Calculated properties

r2SCAN with HSE06 band edges gives N vacancy in InAlN2 [I-42d] (in equilibrium with the phases into which the crystal would decompose) (remark: further charges may be stable) a formation energy at the VBM for charge state +3 of -0.54 eV, a formation energy at the VBM for charge state +2 of -0.13 eV, a formation energy at the VBM for charge state +1 of 0.46 eV and a formation energy at the VBM for charge state 0 of 2.97 eV.

r2SCAN+rVV10 with HSE06 band edges predicts that a substitutional nitrogen impurity at the tellurium site in orthorhombic KNaTe [Pnma] (Δμ at the growth limit of lowest defect ΔHf) has a formation energy at the VBM for charge state +3 of 2.42 eV, a formation energy at the VBM for charge state +2 of 1.42 eV, a formation energy at the VBM for charge state 0 of 2.84 eV and a formation energy at the VBM for charge state -1 of 5.00 eV.

r2SCAN with HSE06 band edges gives F on O's site in BiVO4 [Pbcn] (site 8d at 0.15 0.31 0.04, in the growth that favours it most) a formation energy at the VBM for charge state +1 of -2.20 eV and a formation energy at the VBM for charge state 0 of 0.34 eV.

r2SCAN with HSE06 band edges predicts that interstitial hydrogen in orthorhombic AlGaO3 [Pna21] (Δμ at the growth limit of lowest defect ΔHf) has a formation energy at the VBM for charge state +1 of -2.47 eV and a formation energy at the VBM for charge state -1 of 6.98 eV.

r2SCAN with HSE06 band edges gives N on O's site in Bi4Ta2O11 [P-1] (site 2i at 0.09 0.61 0.12, in the growth that favours it most) (remark: further charges may be stable) a formation energy at the VBM for charge state +3 of -0.36 eV, a formation energy at the VBM for charge state 0 of 3.33 eV and a formation energy at the VBM for charge state -1 of 4.36 eV.

r2SCAN+rVV10 with HSE06 band edges predicts that a phosphorus vacancy in trigonal AgP2S6Sc [P-31c] (Δμ at the growth limit of lowest defect ΔHf) has a formation energy at the VBM for charge state +1 of 0.64 eV, a formation energy at the VBM for charge state 0 of 2.12 eV and a formation energy at the VBM for charge state -1 of 3.61 eV.

r2SCAN+rVV10 with HSE06 band edges gives a substitutional manganese impurity at the cadmium site in orthorhombic CdCl3Rb [Pnma] (Δμ at the growth limit of lowest defect ΔHf) a formation energy at the VBM for charge state +2 of -1.98 eV, a formation energy at the VBM for charge state +1 of -1.51 eV and a formation energy at the VBM for charge state -1 of 5.43 eV.

r2SCAN with HSE06 band edges predicts that a substitutional aluminum impurity at the zinc site in monoclinic Ag2In2S5Zn [Cm] (Δμ at the growth limit of lowest defect ΔHf) has a formation energy at the VBM for charge state +1 of -0.46 eV and a formation energy at the VBM for charge state 0 of 0.76 eV.

r2SCAN with HSE06 band edges predicts that Ge on Ga's site in RuGa3 [P42/mnm] (site 8j at 0.35 0.35 0.27, in the growth that favours it most) (remark: further charges may be stable) has a formation energy at the VBM for charge state +1 of -0.29 eV and a formation energy at the VBM for charge state 0 of 0.50 eV.

r2SCAN with HSE06 band edges predicts that a substitutional fluorine impurity at the oxygen site in orthorhombic O3Sr2Zn [Pnma] (Wyckoff position 4c at (0.17, 0.25, 0.77), growth conditions giving the defect its lowest formation energy) (remark: further charges may be stable) has a formation energy at the VBM for charge state +1 of -2.22 eV and a formation energy at the VBM for charge state -1 of 6.60 eV.

r2SCAN+rVV10 with HSE06 band edges predicts that a substitutional holmium impurity at the strontium site in tetragonal AsOSbSr4 [I4mm] (4b (0 0.5 0.16), allowed μi giving the lowest defect E_form) (remark: further charges may be stable) has a formation energy at the VBM for charge state +1 of -0.82 eV and a formation energy at the VBM for charge state 0 of 0.91 eV.

r2SCAN with HSE06 band edges predicts that interstitial hydrogen in orthorhombic MgO5Sn2 [Cmcm] (Δμ at the growth limit of lowest defect ΔHf) has a formation energy at the VBM for charge state +1 of -2.32 eV and a formation energy at the VBM for charge state 0 of 1.23 eV.

r2SCAN with HSE06 band edges predicts that interstitial hydrogen in YAB (Al3B4O12Y) [R32] (Δμ at the growth limit of lowest defect ΔHf) has a formation energy at the VBM for charge state +1 of -1.88 eV and a formation energy at the VBM for charge state -1 of 6.39 eV.

r2SCAN+rVV10 with HSE06 band edges gives a substitutional magnesium impurity at the indium site in triclinic In2S2Se2Zn [P1] (Wyckoff site 1a, (x, y, z) = (0.5, 0.49, 0.0), atomic chemical potentials minimizing the defect formation energy) (remark: further charges may be stable) a formation energy at the VBM for charge state +1 of 2.15 eV, a formation energy at the VBM for charge state 0 of 1.47 eV and a formation energy at the VBM for charge state -1 of 1.93 eV.

r2SCAN with HSE06 band edges gives C vacancy in Al5C3N [P63mc] (site 2b at 1/3 2/3 0.98, in the growth that favours it most) (remark: further charges may be stable) a formation energy at the VBM for charge state +2 of -0.71 eV, a formation energy at the VBM for charge state +1 of 0.62 eV and a formation energy at the VBM for charge state 0 of 2.19 eV.

r2SCAN with HSE06 band edges predicts that an oxygen self-interstitial in delta-B3BiO6 (Δμ at the growth limit of lowest defect ΔHf) has a formation energy at the VBM for charge state +2 of 1.16 eV, a formation energy at the VBM for charge state +1 of 2.85 eV, a formation energy at the VBM for charge state 0 of 4.20 eV, a formation energy at the VBM for charge state -1 of 7.53 eV and a formation energy at the VBM for charge state -2 of 11.19 eV.